First-principles data

Rh2SbTe2 in P6_3/mmc, No. 194 was studied in r²SCAN+rVV10, where its volume equals 22.1 Å³/atom.

Pd2SrSi2 in I4/mmm, No. 139 was studied in PET-OMAD-S (machine-learned potential) (remark: without LO-TO splitting), where its highest zone-center phonon equals 316 cm-1.

Within LDA, Ge2Si in I4_1/amd, No. 141 is found to have a calculated band gap of 0.40 eV.

KIBr2Cl2 in Ima2, No. 46 was studied in r²SCAN+rVV10, where its volume equals 33.2 Å³/atom.

Within GGA-PBE, AlHo2Si2 in Immm, No. 71 is found to have a density of 6.82 g/cm³, an energy above competing phases of -14 meV/atom and a states at Fermi level of 0.51 per eV per atom.

Within optB86b-vdW, AcCBr in C2/m is found to have a density of 6.47 g/cm³ and a states at Fermi level of 0.35 per eV per atom.

Within GGA-PBE, HgCd2S3 in P3m1, No. 156 is found to have a calculated smallest direct gap of 0.404 eV.

Within PET-MAD-S 1.6 (machine-learned potential), SrHfP6 in Cm is found to have a lowest optical phonon at the zone centre (negative if imaginary) of 90.99 cm⁻¹.

Within GGA-PBE, cesium auride (CsAu) in Pm-3m, No. 221 (at 4.5 GPa) is found to have a calculated band gap of 0.62 eV. Experimentally, CsAu (CsCl type, Pm-3m) at ambient pressure has an optical gap of 2.6 eV (298 K).

CoMo2B2 in Immm, No. 71 was studied in r²SCAN, where its bulk modulus equals 327 GPa.

Within vdW-DF-cx, BaK2Ge2Te2O12 in P-3, No. 147 is found to have a volume of 14.9 Å³/atom.

NiMnGe in R3m, No. 160 was studied in r²SCAN, where its magnetic moment equals 1.21 μB/atom.